Calculated properties

Ni2Sc3B2N3 (space group I4/mmm, #139)
functional: r²SCAN
number of 3d electrons per nickel atom in filled states: 8.7
occupied Ni 3d band center relative to the Fermi level: -2.76 eV
number of 3d electrons per scandium atom in filled states: 1.5
occupied Sc 3d band center relative to the Fermi level: -3.80 eV
number of 2p electrons per boron atom in filled states: 2.3
occupied B 2p band center relative to the Fermi level: -5.07 eV

Mg2ZrSnO6 (space group R3)
functional: r²SCAN
bulk modulus B: 157 GPa

H2I3 (space group Fdd2, #43)
functional: r2SCAN+rVV10
spectral extent of optical hyperbolicity: 3.60 eV
average interband dielectric loss factor ε″ over the 800–2500 nm band: 1.9

Mg10MnBi6Te2 (space group P3m1, #156)
functional: r2SCAN+rVV10
largest atom-resolved magnetic moment: 4.37 μ_B
magnetic energy difference ΔE = E_other − EFM (lowest-energy other order): -67 meV per magnetic atom